compound, space group, method, remark, result
CsFeInF6, C2, r2SCAN+U, -, E above hull 28 meV/atom; theoretical density 3.91 g/cm3
C₁₂H₁₀Cl₂Cu₂N₂, "P2₁/c, No. 14", r2SCAN+rVV10, -, E above hull 240 meV/atom; E_coh 4.96 eV per atom; theoretical density 2.19 g/cm3
RbKBr2, R-3m, r2SCAN+rVV10, -, E above hull 4 meV/atom; E_coh 3.16 eV per atom; theoretical density 3.15 g/cm3
RaSr2P2, P-3m1, r2SCAN+rVV10, -, E above hull 0.0 meV/atom; E_coh 3.76 eV per atom; theoretical density 4.38 g/cm3; heat of formation with spin-orbit effects included -1.226 eV per atom
C9H6O2, P-1, r2SCAN+rVV10, -, E above hull 296 meV/atom; E_coh 5.36 eV per atom; theoretical density 1.47 g/cm3
Sr₃AcFe₂O₈, "Amm2, No. 38", r2SCAN+U, -, E above hull 4 meV/atom; theoretical density 6.33 g/cm3; heat of formation with spin-orbit effects included -2.708 eV per atom
Na₂PbNpO₆, "P2₁/c, No. 14", r²SCAN, -, E above hull 26 meV/atom; E_coh 4.78 eV per atom; theoretical density 7.29 g/cm3; heat of formation with spin-orbit effects included -2.141 eV per atom
Ra₂YNbO₆, "Fm-3m, No. 225", r²SCAN, -, E above hull 0.0 meV/atom; E_coh 6.38 eV per atom; theoretical density 7.78 g/cm3; heat of formation with spin-orbit effects included -3.331 eV per atom
C₈H₄₀N₄O₁₆P₄, "P2₁/c, No. 14", r2SCAN+rVV10, -, E above hull 60 meV/atom; E_coh 4.13 eV per atom; theoretical density 1.65 g/cm3
K₂AcBiTe₄, "P2/m, No. 10", r2SCAN+rVV10, -, E above hull 19 meV/atom; E_coh 3.51 eV per atom; theoretical density 5.50 g/cm3; heat of formation with spin-orbit effects included -1.190 eV per atom
NdTeF, "P4/nmm, No. 129", r²SCAN, 4f levels left out, E above hull 46 meV/atom; theoretical density 7.17 g/cm3; heat of formation with spin-orbit effects included -2.885 eV per atom
C₁₅H₁₃ClN₂O₂S, "P-1, No. 2", r2SCAN+rVV10, -, E above hull 250 meV/atom; E_coh 5.01 eV per atom; theoretical density 1.55 g/cm3
Sr₃DyRhO₆, "R-3c, No. 167", r²SCAN, 4f levels left out, E above hull 0.0 meV/atom; theoretical density 6.64 g/cm3
Ca5Sb4, Cmce, r2SCAN+rVV10, -, E above hull 0.0 meV/atom; E_coh 3.66 eV per atom; theoretical density 4.19 g/cm3; heat of formation with spin-orbit effects included -1.191 eV per atom
KLi₂As, "Pmmn, No. 59", r²SCAN, -, E above hull 0.0 meV/atom; E_coh 2.44 eV per atom; theoretical density 2.28 g/cm3
Cs₃Ba₂US₆, "C2/m, No. 12", r2SCAN+rVV10, -, E above hull 0.0 meV/atom; E_coh 4.53 eV per atom; theoretical density 4.55 g/cm3; heat of formation with spin-orbit effects included -1.935 eV per atom
Ba₂Cu₅F₁₄, "C2/c, No. 15", r2SCAN+U, -, E above hull 0.0 meV/atom; theoretical density 5.16 g/cm3
Rb₃TmNb₂O₈, "P-3m1, No. 164", r²SCAN, 4f levels left out, E above hull 0.0 meV/atom; theoretical density 4.77 g/cm3
Rb₃GaP₂, "Ibam, No. 72", r2SCAN+rVV10, -, E above hull 45 meV/atom; E_coh 2.61 eV per atom; theoretical density 3.42 g/cm3
Rb₂HgSnTe₄, "I-42m, No. 121", r2SCAN+rVV10, -, E above hull 0.0 meV/atom; E_coh 2.69 eV per atom; theoretical density 5.80 g/cm3; heat of formation with spin-orbit effects included -0.706 eV per atom
TlCaBiI₆, "P312, No. 149", r2SCAN+rVV10, -, E above hull 32 meV/atom; E_coh 2.74 eV per atom; theoretical density 5.06 g/cm3; heat of formation with spin-orbit effects included -0.915 eV per atom
K₈OI₃Br₃, "R-3m, No. 166", r2SCAN+rVV10, -, E above hull 40 meV/atom; E_coh 2.96 eV per atom; theoretical density 2.66 g/cm3; heat of formation with spin-orbit effects included -1.683 eV per atom
Li₃Cr₂VO₆, "C2/m, No. 12", r2SCAN+U, -, E above hull 2 meV/atom; theoretical density 4.27 g/cm3
Sr₃MoN₄, "Pbca, No. 61", r²SCAN, -, E above hull 0.0 meV/atom; E_coh 4.89 eV per atom; theoretical density 4.67 g/cm3